DFT results

1. MnFe2CoB4 [Pm, #6]: r2SCAN D_calc 6.94 g/cm³, cohesive energy 5.55 eV atom⁻¹, electronic DOS g(EF) 0.418 per eV per atom